formula; symmetry; method; remark; net magnetic moment [μB/formula unit]
theta-MnN; I4/mmm, no. 139; SCAN; -; 0.00
O2 Te1; P62, no. 171; r²SCAN; -; 0.00
Li1 Na1 Ni2 O4; Imma, no. 74; r²SCAN; another spin order may be lower; 2.0
La1 Mn1 O6 Sb1; P312, no. 149; r²SCAN; -; 0.00
Al2 Ce1 Zn2; I4/mmm, no. 139; r²SCAN; the magnetic order is undecided; 0.00
O7 P2 Sn1; R-3, no. 148; r2SCAN+rVV10; -; 0.00
MgBe2Te3; Cc; r²SCAN; -; 0.00
double perovskite Ba2MgOsO6; -; r²SCAN; -; 2.0
Co4 Ge1 Mn2 Si1; R-3m, no. 166; r²SCAN; -; 10.0
Ti2GeO6; Ibam; r²SCAN; -; 0.00
Hf2 Mn3 Nb1; R-3m, no. 166; LDA; another spin order may be lower; 2.07
Ag1 Cl1 Hg2 O2; P6222, no. 180; r2SCAN+rVV10; -; 0.00
Ag1 Au4 Cl1 I4; I212121, no. 24; r²SCAN; -; 0.00
Ho1 Ir1 O6 Sr2; C2/m, no. 12; r²SCAN; 4f moments left out; 2.0
Ba1 Bi1 I1 O2; I41/amd, no. 141; HSE06+D3; -; 0.00
Ge1 O5 Tm2; Pnma, no. 62; HSE; 4f moments left out; 0.00
Al2 O5 Ru1; P21/c, no. 14; r²SCAN; -; 0.00
Hf3Cu2Zn; P4/mmm; r2SCAN+SOC; another spin order may be lower; 1.6
BaFe4O6; C2/m; r²SCAN; -; 0.00
Al7 As8 Zn1; F-43m, no. 216; r²SCAN; -; 0.00
Li1 P3 Rh6 Si1; P-6m2, no. 187; r²SCAN; -; 0.00
Ge1 O6 Sr2 Zr1; R32, no. 155; r²SCAN; -; 0.00
In2 P2 Te1 Zn1; Imm2, no. 44; r2SCAN+rVV10; -; 0.00
Li2WO4; P-1; r²SCAN; -; 0.00